{"formula": "Sc2MnSi", "sg": "Amm2", "xc": "r2SCAN with spin–orbit coupling", "magnetic anisotropy energy density [MJ/m³]": 0.11, "μ₀H_K [T]": 0.67, "magnetic hardness parameter κ": 0.90, "upper limit of the energy product [kJ/m³]": 34, "spin magnetization [T]": 0.41}
{"formula": "YSc2Ni9", "sg": "R-3m, No. 166", "xc": "r2SCAN with spin–orbit coupling", "magnetic anisotropy energy density [MJ/m³]": -0.18, "magneto-crystalline anisotropy energy E_MCA [meV per magnetic atom]": -0.019, "spin magnetization [T]": 0.14}
{"formula": "Fe2CoNi3", "sg": "Cmmm, No. 65", "xc": "r2SCAN with spin–orbit coupling", "magnetic anisotropy energy density [MJ/m³]": 0.27, "magneto-crystalline anisotropy energy E_MCA [meV per magnetic atom]": 0.019, "μ₀H_K [T]": 0.39, "magnetic hardness parameter κ": 0.34, "upper limit of the energy product [kJ/m³]": 422, "spin magnetization [T]": 1.74}
{"formula": "Ni6RhPt5", "sg": "Immm, No. 71", "xc": "r2SCAN with spin–orbit coupling", "magnetic anisotropy energy density [MJ/m³]": 5.04, "magneto-crystalline anisotropy energy E_MCA [meV per magnetic atom]": 0.70, "μ₀H_K [T]": 20, "magnetic hardness parameter κ": 4.04, "upper limit of the energy product [kJ/m³]": 77, "spin magnetization [T]": 0.62}